First-principles data

Compound  Space group  Functional  Result
ZrZnGa  C2/m  BEEF-vdW  cell volume V 210.8 Å³; number of formula units Z 4
CuTlTe₂  I-42d  r2SCAN meta-GGA  cell volume V 503.0 Å³; number of atoms in the cell 16
AgC2N3  Pnma  DFT (PBEsol)  cell volume V 367.6 Å³; number of atoms in the cell 24; volume per atom 15.32 Å³
CsTeSe₃  P2₁/c  HSE06 hybrid DFT  cell volume V (Z = 4) 723.1 Å³
Al₃PAs₂  P-3m1  HSE06 hybrid DFT  cell volume V 103.9 Å³; number of atoms in the cell 6
La₃Ac  Pm-3m  DFT (PBEsol)  cell volume V 143.0 Å³; number of formula units Z 1
Zr₃NiO  Cmcm  PET-OMAD-S (machine-learned potential)  cell volume V 312.1 Å³; number of atoms in the cell 20
Sc3S2  R-3m  HSE06 hybrid DFT  cell volume V (hexagonal axes, 15 atoms) 291.2 Å³; volume per atom 19.41 Å³
LiZnAuSn  F-43m  optB86b-vdW  cell volume V 283.6 Å³; number of formula units Z 4; volume per atom 17.72 Å³
Ti₆VMoC₆N₂  Pm  r2SCAN meta-GGA  cell volume V (16 atoms) 157.2 Å³
Nb₄V₂C₃  P31m  r²SCAN+rVV10  cell volume V 116.9 Å³; number of formula units Z 1; volume per atom 12.98 Å³
Cd₃InGa₂As₃S₃  Pmm2  r2SCAN meta-GGA  cell volume V (12 atoms) 299.2 Å³
B2 ScAg  Pm-3m  r2SCAN meta-GGA  cell volume V 39.89 Å³; number of formula units Z 1; volume per atom 19.95 Å³
WGeSi  I4mm  PET-OMat-S (machine-learned potential)  cell volume V (6 atoms) 87.21 Å³
AuCu5  P-62m  r²SCAN+SOC  cell volume V (6 atoms) 75.17 Å³
ordered Cd₂Sn₀.₅Si₀.₅O₄  P2/m  r2SCAN meta-GGA  cell volume V (14 atoms) 166.7 Å³
TiMo₃W₂PtIr  Pm  r2SCAN meta-GGA  cell volume V 123.7 Å³; number of atoms in the cell 8
Cs₂MgI₃Cl  Immm  r2SCAN meta-GGA  cell volume V (Z = 2) 587.1 Å³
Cd₇ZnSeTe₇  R3m  MACE-MPA-0 (machine-learned potential)  cell volume V (hexagonal axes) 1682 Å³; number of formula units Z 3
B₈As₃P₅  Cm  PET-MAD-S 1.6 (machine-learned potential)  cell volume V 397.1 Å³; number of atoms in the cell 32; volume per atom 12.41 Å³
La₂Y₃TaWO₁₂  C2  r2SCAN meta-GGA  cell volume V (38 atoms) 536.6 Å³
CaRuB  P4/nmm  PET-OMat-S (machine-learned potential)  cell volume V (Z = 2) 131.1 Å³
LiAgSnS3  Cc  r²SCAN+rVV10  cell volume V (Z = 4) 545.3 Å³
CuAu-ordered GaInSb2  P-4m2  AM05  cell volume V (4 atoms) 126.8 Å³